| crystal | space group | case | method | remark | result |
|---|---|---|---|---|---|
| Fr2Pu2O7 | C2/m | - | r²SCAN | - | calculated band gap 0.68 eV |
| IrScSr2O6 | C2/m, no. 12 | - | r²SCAN | - | volume 12.7 Å³/atom |
| P63/mmc Ti(10-10) on Pmn21 Cu3PSe4(010) | - | - | r2SCAN+rVV10 with HSE06 band edges | this method failed a lab check: a barrier's change between two metals on one substrate | electron barrier 0.69 eV; hole barrier 0.38 eV |
| C18H8N4Te2 | C2/m, no. 12 | at a pressure of 1 GPa | r2SCAN+D3(BJ) | - | density of states within about 0.4 eV of the Fermi level 0.123 states/eV per atom |